Q: What does SevenNet-l3i5 (machine-learned potential) give for FeCoPt2 [Cm]?
A: The unit cell volume (Z = 2) is 107.9 Å³.

Q: What does r²SCAN give for GaAl4N2P3 [I-4m2]?
A: The unit cell volume is 314.4 Å³ and the number of atoms in the cell is 20.

Task: estimate the HSE06 result for InAuSn [I4/mmm].
Answer: unit cell volume (12 atoms) 280.5 Å³

Task: estimate the r²SCAN result for Na5GdMo4O16 [I41/a].
Answer: unit cell volume (Z = 4) 1486 Å³

Task: estimate the GGA-PBEsol result for YLuSiGeO7 [P1].
Answer: conventional cell volume 145.7 Å³ and number of atoms in the cell 11

Q: What does r²SCAN give for Au4Si3Sb [I4/mmm]?
A: The cell volume V is 306.9 Å³ and the number of formula units Z is 2.

Q: What does r2SCAN+rVV10 give for Na2PdC2 [P-3m1]?
A: The conventional cell volume is 88.00 Å³ and the number of atoms in the cell is 5.

Q: What does HSEsol give for CuHgMn2O6 [P-1]?
A: The unit cell volume is 207.4 Å³ and the number of atoms in the cell is 20.

Task: estimate the r²SCAN result for PtInSi [R-3m].
Answer: volume of the unit cell (hexagonal axes, 18 atoms) 337.7 Å³

Q: What does r2SCAN-L give for TaMoIr2 [Cmmm]?
A: The unit-cell volume is 124.2 Å³, the number of atoms in the cell is 8 and the volume per atom is 15.53 Å³.

Q: What does r2SCAN+rVV10 give for InW2O6 [Fm-3m]?
A: The volume of the conventional unit cell (36 atoms) is 465.8 Å³.

Q: What does HSE06 give for Zn2Cd2SeS2Te [Cm]?
A: The volume of the unit cell (16 atoms) is 411.2 Å³ and the volume per atom is 25.70 Å³.

Q: What does r2SCAN+rVV10 give for Ho4Sb3 [I-43d]?
A: The unit cell volume is 751.5 Å³ and the number of formula units Z is 4.

Task: estimate the r²SCAN result for Ra2Ca(BO3)2 [C2/m].
Answer: unit cell volume (22 atoms) 319.4 Å³ and volume per atom 14.52 Å³

Q: What does r²SCAN give for Ag2HfIrO5 [C2/m]?
A: The cell volume (Z = 4) is 466.9 Å³.

Q: What does PBEsol+D3(BJ) give for Sr2AsCl [R-3m]?
A: The volume of the conventional unit cell (hexagonal axes) is 345.5 Å³ and the number of formula units Z is 3.

Q: What does AM05 give for Cs2MgH4 [I4/mmm]?
A: The cell volume V (14 atoms) is 279.2 Å³ and the volume per atom is 19.94 Å³.

Task: estimate the vdW-DF3-opt1 result for TiNb2S2Se4 [P3m1].
Answer: cell volume (9 atoms) 190.0 Å³

Task: estimate the PET-OMAD-S (machine-learned potential) result for AlBN2 [P3m1].
Answer: unit cell volume 32.87 Å³, number of formula units Z 1 and volume per atom 8.218 Å³

Q: What does r²SCAN give for Li2BiAsF12 [P-1]?
A: The unit cell volume (Z = 1) is 199.3 Å³.

Q: What does r2SCAN+rVV10 give for C28H38Cl2Cu2N2P2PtS2 [P-1]?
A: The cell volume is 819.3 Å³ and the number of formula units Z is 1.

Q: What does HSE06 give for Hf3NiP [Cmcm]?
A: The unit cell volume (Z = 4) is 371.5 Å³.

Q: What does PET-OMat-S (machine-learned potential) give for In2GaAl3As4Sb2 [Cm]?
A: The unit cell volume (24 atoms) is 664.3 Å³.

Task: estimate the GGA-PBEsol result for InGa5AlAs7 [R3m].
Answer: volume of the unit cell (hexagonal axes) 984.6 Å³ and number of atoms in the cell 42

Task: estimate the HSE06 result for Ga4Y3N7 [R3m].
Answer: conventional cell volume (hexagonal axes, 42 atoms) 483.8 Å³

Q: What does PET-OMat-S+D3(BJ) (machine-learned potential) give for MgCd2Zn2Te5 [R3m]?
A: The cell volume V (hexagonal axes, 30 atoms) is 951.4 Å³.

Task: estimate the r²SCAN result for LaMn4Sb12 [Im-3].
Answer: unit cell volume (34 atoms) 876.5 Å³

Q: What does rVV10 give for C24H15F6O8NS8 [P-1]?
A: The unit-cell volume (62 atoms) is 653.5 Å³.

Q: What does r²SCAN give for yttrium pyrosilicate [P21/m]?
A: The unit cell volume is 282.7 Å³ and the number of formula units Z is 2.

Q: What does SCAN give for boron subphosphide [R-3m]?
A: The conventional cell volume (hexagonal axes) is 363.3 Å³ and the number of formula units Z is 6.

Q: What does r²SCAN give for La3Ir2 [R-3m]?
A: The unit cell volume (hexagonal axes, 15 atoms) is 475.1 Å³.

Q: What does SevenNet-0 (machine-learned potential) give for Ba2LaTaO6 [C2/m]?
A: The volume of the conventional unit cell (20 atoms) is 331.8 Å³ and the volume per atom is 16.59 Å³.